Calculated properties

Task: estimate the DFT (r2SCAN) result for Sr4Au (space group I4/m).
Answer: energy above hull 60 meV/atom, cohesive energy 2.42 eV/atom, density 4.19 g/cm³ and formation energy with spin-orbit coupling -0.305 eV/atom

Task: estimate the r2SCAN+rVV10 result for TlIBr₂ (space group No. 166).
Answer: energy above hull 111 meV/atom, cohesive energy 2.12 eV/atom, density 4.59 g/cm³ and formation energy with spin-orbit coupling -0.391 eV/atom

Task: estimate the r2SCAN+U result for Ra₃Mn₂O₈ (radium manganese oxide) (space group No. 166).
Answer: energy above hull 1 meV/atom, density 7.02 g/cm³ and formation energy with spin-orbit coupling -2.387 eV/atom

Task: estimate the r2SCAN+rVV10 result for K₂Li₂TiSe₄ (potassium lithium titanium selenide) (space group No. 121).
Answer: energy above hull 70 meV/atom, cohesive energy 3.70 eV/atom and density 2.62 g/cm³

Task: estimate the r2SCAN+rVV10 result for Ba₂LaPaS₆ (barium lanthanum protactinium sulfide) (space group No. 14).
Answer: energy above hull 0.0 meV/atom, cohesive energy 5.71 eV/atom, density 4.79 g/cm³ and formation energy with spin-orbit coupling -2.315 eV/atom

Task: estimate the r2SCAN+rVV10 result for CH₃Cl₃Sn (space group No. 62).
Answer: energy above hull 42 meV/atom, cohesive energy 3.44 eV/atom, density 2.61 g/cm³ and formation energy with spin-orbit coupling -0.675 eV/atom

In experiments on Zn3P2O8 (monoclinic), the density is 4 g/cm³ (288 K).
Task: estimate the DFT (r2SCAN) result for γ-Zn₃P₂O₈.
Answer: energy above hull 0.0 meV/atom, cohesive energy 4.74 eV/atom and density 4.02 g/cm³

Q: What does r2SCAN+U give for Sr5Ca3CoFe7O24 (space group Cm)?
A: The energy above hull is 30 meV/atom and the density is 5.19 g/cm³.

In experiments on Ba5In2Sb6 (Pbam), the density is 5.59 g/cm³ (orthorhombic, calculated from lattice parameters).
Task: estimate the r2SCAN+rVV10 result for Ba5In2Sb6 (space group Pbam).
Answer: energy above hull 0.0 meV/atom, cohesive energy 3.61 eV/atom, density 5.53 g/cm³ and formation energy with spin-orbit coupling -1.056 eV/atom

Task: estimate the r2SCAN+rVV10 result for K₂Sn₂Se₅ (potassium tin selenide) (space group No. 15).
Answer: energy above hull 0.0 meV/atom, cohesive energy 3.34 eV/atom, density 4.42 g/cm³ and formation energy with spin-orbit coupling -0.862 eV/atom

Task: estimate the DFT (r2SCAN) result for ZnP₂N₄ (space group No. 148).
Answer: energy above hull 0.0 meV/atom, cohesive energy 4.48 eV/atom and density 4.12 g/cm³

Q: What does r2SCAN+U give for InCrUO₆ (indium chromium uranium oxide) (space group No. 163)?
A: The energy above hull is 42 meV/atom and the density is 7.64 g/cm³.

Task: estimate the DFT (r2SCAN) result for RbDy2CuSeS3 (space group Cmcm) (remark: 4f levels left out).
Answer: energy above hull 7 meV/atom and density 5.61 g/cm³

Q: What does r2SCAN+rVV10 give for LiAsO₂ (space group No. 14)?
A: The energy above hull is 3 meV/atom, the cohesive energy is 4.36 eV/atom and the density is 3.60 g/cm³.

Q: What does DFT (r2SCAN) give for Pa₃NpN₇ (protactinium neptunium nitride) (space group No. 63)?
A: The energy above hull is 6 meV/atom, the cohesive energy is 7.01 eV/atom, the density is 11.04 g/cm³ and the formation energy with spin-orbit coupling is -1.869 eV/atom.

Task: estimate the r2SCAN+rVV10 result for C₂₁H₁₄FIO₂S (space group No. 2).
Answer: energy above hull 245 meV/atom, cohesive energy 5.22 eV/atom, density 1.85 g/cm³ and formation energy with spin-orbit coupling -0.079 eV/atom

Task: estimate the DFT (r2SCAN) result for CaTiTeO6 (space group P-31c).
Answer: energy above hull 0.0 meV/atom, cohesive energy 5.34 eV/atom, density 4.48 g/cm³ and formation energy with spin-orbit coupling -2.436 eV/atom

Task: estimate the r2SCAN+U result for Ni₂CdTeO₆ (space group No. 146).
Answer: energy above hull 8 meV/atom, density 6.66 g/cm³ and formation energy with spin-orbit coupling -1.294 eV/atom

Task: estimate the r2SCAN+rVV10 result for Rb₃PbSn₂Cl₉ (rubidium lead tin chloride) (space group No. 164).
Answer: energy above hull 80 meV/atom, cohesive energy 3.28 eV/atom, density 3.31 g/cm³ and formation energy with spin-orbit coupling -1.632 eV/atom

Task: estimate the r2SCAN+rVV10 result for MgPu2Cl6 (space group C2/m).
Answer: energy above hull 118 meV/atom, cohesive energy 4.10 eV/atom, density 5.11 g/cm³ and formation energy with spin-orbit coupling -2.158 eV/atom

Task: estimate the DFT (r2SCAN) result for AmP₂O₇ (space group No. 29).
Answer: energy above hull 4 meV/atom, cohesive energy 5.48 eV/atom, density 4.42 g/cm³ and formation energy with spin-orbit coupling -2.622 eV/atom

Q: What does r2SCAN+rVV10 give for TlZnBr₃ (thallium zinc bromide) (space group No. 1)?
A: The energy above hull is 15 meV/atom, the cohesive energy is 2.68 eV/atom, the density is 5.47 g/cm³ and the formation energy with spin-orbit coupling is -0.948 eV/atom.

Task: estimate the DFT (r2SCAN) result for Rb₄HgF₇ (rubidium mercury fluoride) (space group No. 12).
Answer: energy above hull 10 meV/atom, cohesive energy 3.20 eV/atom, density 4.54 g/cm³ and formation energy with spin-orbit coupling -2.404 eV/atom

Q: What does DFT (r2SCAN) give for Ca₂In₂O₅ (calcium indium oxide) (space group No. 46)?
A: The energy above hull is 101 meV/atom, the cohesive energy is 4.95 eV/atom and the density is 5.08 g/cm³.